First-principles data

crystal, symmetry, system, method, remark, result
C₁₈H₁₈Br₂N₂, No. 14, "vacant C site (VC), Wyckoff position 4e at (0.19, 0.09, 0.39)", r²SCAN+rVV10 with HSE06 band edges, -, unpaired electrons (charge 0) 0.00; unpaired electrons (charge -1) 1; unpaired electrons (charge -2) 0.00
beta-barium pentafluoroaluminate, -, F interstitial (Fᵢ), r²SCAN with HSE06 band edges, -, unpaired electrons (charge +1) 0.00; unpaired electrons (charge 0) 1; unpaired electrons (charge -1) 0.00
Y₂O₂(O₂), No. 12, "N incorporated on the O sublattice (NO), crystallographic site 4i, (x, y, z) = (0.41, 0, 0.56)", r²SCAN with HSE06 band edges, -, unpaired electrons (charge +1) 2; unpaired electrons (charge 0) 1; unpaired electrons (charge -1) 0.00
Al4SbAs3, P-43m, O on Sb's site, r²SCAN+rVV10 with HSE06 band edges, -, unpaired electrons (charge +1) 0.00; unpaired electrons (charge 0) 1; unpaired electrons (charge -1) 0.00
Mg3ZnO4, Pmmm, Li on Zn's site, r²SCAN with HSE06 band edges, further charges may be stable, unpaired electrons (charge 0) 1; unpaired electrons (charge -1) 0.00
Zn2GeSiN4, P21, "Zn vacancy, site 2a at 0.08 0 0.37", r²SCAN with HSE06 band edges, further charges may be stable, unpaired electrons (charge -1) 1; unpaired electrons (charge -2) 0.00
half-Heusler YPdSb, No. 216, vacant Sb site (VSb), r²SCAN with HSE06 band edges, -, unpaired electrons (charge +1) 0.00; unpaired electrons (charge 0) 1
PbTi2O6, C2/m, "N on O's site, site 4i at 0.35 0 0.89", r²SCAN with HSE06 band edges, -, unpaired electrons (charge +3) 0.00; unpaired electrons (charge +2) 1; unpaired electrons (charge -1) 0.00